First-principles data

| Compound | Symmetry | Theory | Result |
|---|---|---|---|
| Ge3C2S2 | P3 | GGA-PBEsol | unit cell volume (Z = 2) 263.2 Å³; volume per atom 18.80 Å³ |
| A15 Ta3Au | - | r2SCAN+rVV10 | unit cell volume 140.1 Å³; number of formula units Z 2 |
| rock-salt ZrN | - | PET-MAD-S 1.6 (machine-learned potential) | cell volume V 97.33 Å³; number of formula units Z 4; volume per atom 12.17 Å³ |
| B2 PdAl | Pm-3m | GGA-PBEsol | cell volume (Z = 1) 28.18 Å³ |
| orthorhombic Rb2Cd3In | Pmma | r²SCAN | unit cell volume 412.7 Å³; number of atoms in the cell 12 |
| tetragonal Eu(N3)F | P4/nmm | r²SCAN | unit cell volume (10 atoms) 138.4 Å³; volume per atom 13.84 Å³ |
| monoclinic ZrTi2N | C2/m | GGA-PBEsol | volume of the conventional unit cell (8 atoms) 117.7 Å³ |
| monoclinic Cd2Mg3Se2Te3 | Cm | SevenNet-l3i5 (machine-learned potential) | conventional cell volume 646.1 Å³; number of formula units Z 2 |
| hexagonal WMo3Se8 | P-6m2 | r2SCAN+D3(BJ) | volume of the unit cell 245.8 Å³; number of formula units Z 1; volume per atom 20.48 Å³ |
| CsK3I2Br2 | I4/mmm | PBEsol+D3(BJ) | unit-cell volume 651.5 Å³; number of formula units Z 2 |
| trigonal Hg2Zn2SeSTe2 | P3m1 | PET-OMat-S (machine-learned potential) | unit cell volume 233.0 Å³; number of atoms in the cell 8; volume per atom 29.13 Å³ |
| rhombohedral BaSrTe2 | R3m | PET-MAD-S 1.6 (machine-learned potential) | unit cell volume (hexagonal axes) 487.5 Å³; number of formula units Z 3; volume per atom 40.62 Å³ |